DFT results

VMnGaC [No. 164] was studied in r2SCAN meta-GGA, where its energy above the hull (EAH) equals 37 meV per atom, its crystal binding energy relative to isolated atoms equals 4.97 eV atom⁻¹, its N(EF) equals 0.46 per eV per atom, its γ_bare equals 4.28 mJ/(mol K²) and its mass per unit volume equals 6.75 g cm⁻³.